First-principles data

DFT-r2SCAN run on Sr2YRuO6 (P21/c), at 600 K finished: κL = 1.8 W/m-K, lattice contribution to thermal conductivity in the isotopically pure limit = 1.8 W/m-K, polycrystalline lattice thermal conductivity (100 nm grain size) = 1.6 W/m-K, lattice thermal diffusivity = 0.63 mm²/s, isochoric heat capacity per unit volume = 2.86 MJ/(m³ K), heat-capacity-weighted mean anharmonic linewidth relative to frequency (%) = 6.0